{"compound": "Al1 As2 B1", "space_group": "C2/m", "method": "rev-vdW-DF2", "cell volume V (16 atoms) [Å³]": 294.9}
{"compound": "Al1 As2 In2 Sb1", "space_group": "Imm2", "method": "PET-OMat-S (machine-learned potential)", "cell volume V (12 atoms) [Å³]": 355.4, "volume per atom [Å³]": 29.62}
{"compound": "In1 Sc2 Se6 Tl3", "space_group": "C2/m", "method": "r2SCAN+rVV10", "cell volume V [Å³]": 627.1, "number of atoms in the cell": 24, "volume per atom [Å³]": 26.13}
{"compound": "Cl8 Mn3 Rb2", "space_group": "P3̄m1", "method": "r2SCAN+rVV10", "cell volume V (Z = 1) [Å³]": 398.8}
{"compound": "Ce3RhPt2InPb2", "space_group": "Amm2", "method": "r2SCAN", "cell volume V (Z = 2) [Å³]": 424.6, "volume per atom [Å³]": 23.59}
{"compound": "Cs2ZrCl6", "space_group": "Fm-3m", "method": "r2SCAN", "cell volume V [Å³]": 1160, "number of atoms in the cell": 36}
{"compound": "Cu2 Ni1", "space_group": "P3̄m1", "method": "r2SCAN", "cell volume V (3 atoms) [Å³]": 33.06}
{"compound": "delta-AuSn", "method": "r2SCAN", "cell volume V [Å³]": 91.60, "number of atoms in the cell": 4}
{"compound": "defect chalcopyrite HgIn₂Te₄", "method": "r2SCAN", "cell volume V [Å³]": 507.9, "number of formula units Z": 2}
{"compound": "RuNiCu2", "space_group": "Cm", "method": "PBE", "cell volume V [Å³]": 98.29, "number of atoms in the cell": 8}
{"compound": "Au2 S3 Se3 Sr2 Y2", "space_group": "Pm", "method": "PBEsol", "cell volume V [Å³]": 290.3, "number of formula units Z": 1, "volume per atom [Å³]": 24.19}
{"compound": "Ni2 Y1 Zn4", "space_group": "I4/mmm", "method": "r2SCAN", "cell volume V (14 atoms) [Å³]": 202.6}
{"compound": "FeCo2Ga", "space_group": "Fm-3m", "method": "PBEsol", "cell volume V (Z = 4) [Å³]": 179.1, "volume per atom [Å³]": 11.19}
{"compound": "silver gallium telluride", "space_group": "F4̄3m", "method": "PBEsol", "cell volume V (Z = 16) [Å³]": 1944}
{"compound": "Cu3 Ta1 Ti3", "space_group": "P6mm", "method": "EAM (force field)", "cell volume V [Å³]": 105.8, "number of formula units Z": 1}
{"compound": "In4 P1 Sb3", "space_group": "P4̄3m", "method": "SCAN", "cell volume V [Å³]": 258.0, "number of formula units Z": 1}
{"compound": "HfWC2", "space_group": "Fd-3m", "method": "PBE", "cell volume V [Å³]": 726.3, "number of atoms in the cell": 64}
{"compound": "S4 Se2 Ta2 W1", "space_group": "P6̄m2", "method": "rev-vdW-DF2", "cell volume V [Å³]": 182.1, "number of atoms in the cell": 9}
{"compound": "defect chalcopyrite mercury gallium telluride", "space_group": "I4̄", "method": "PET-OMAD-S (machine-learned potential)", "cell volume V (Z = 2) [Å³]": 437.5}
{"compound": "TaNiPdAu", "space_group": "F222", "method": "HSE12s", "cell volume V (16 atoms) [Å³]": 235.4, "volume per atom [Å³]": 14.71}
{"compound": "Ge1 O2 Sn1", "space_group": "P4/nmm", "method": "rev-vdW-DF2", "cell volume V [Å³]": 129.1, "number of formula units Z": 2}
{"compound": "Ag3 Cu1 S2", "space_group": "I4₁/amd", "method": "LDA", "cell volume V (Z = 8) [Å³]": 787.7}
{"compound": "V2CoIrSi8", "space_group": "R3m", "method": "PET-OMat-S (machine-learned potential)", "cell volume V (hexagonal axes, Z = 3) [Å³]": 526.1, "volume per atom [Å³]": 14.61}
{"compound": "F4 Hg1 Zn1", "space_group": "P2/c", "method": "r2SCAN", "cell volume V [Å³]": 157.4, "number of formula units Z": 2, "volume per atom [Å³]": 13.12}
{"compound": "Ga1 La1 Se3", "space_group": "R3̄c", "method": "PET-OMAD-S (machine-learned potential)", "cell volume V (hexagonal axes) [Å³]": 722.9, "number of formula units Z": 6, "volume per atom [Å³]": 24.10}
{"compound": "Ir3 Os1", "space_group": "Pm3̄m", "method": "r2SCAN+rVV10", "cell volume V [Å³]": 56.12, "number of atoms in the cell": 4, "volume per atom [Å³]": 14.03}
{"compound": "C3 Sc1 Sn1 Ta1 Zr2", "space_group": "P6₃mc", "method": "r2SCAN", "cell volume V [Å³]": 237.6, "number of atoms in the cell": 16}
{"compound": "oxygen difluoride", "space_group": "Aea2", "method": "HSEsol", "cell volume V [Å³]": 245.5, "number of atoms in the cell": 12, "volume per atom [Å³]": 20.46}
{"compound": "Al6 Ta1 W1", "space_group": "P6̄m2", "method": "PBEsol", "cell volume V (8 atoms) [Å³]": 123.2}
{"compound": "Hf1 Mg1 N4 Ti1 Zn1", "space_group": "P2/m", "method": "PET-OMat-S (machine-learned potential)", "cell volume V [Å³]": 85.50, "number of formula units Z": 1}
{"compound": "Ca2 Nb1 O6 Sc1", "space_group": "P4/mmm", "method": "PBE", "cell volume V (10 atoms) [Å³]": 132.2}
{"compound": "Li1 Na2 O8 Rb1 Sc4", "space_group": "R3̄m", "method": "HSE06", "cell volume V (hexagonal axes) [Å³]": 575.5, "number of formula units Z": 3}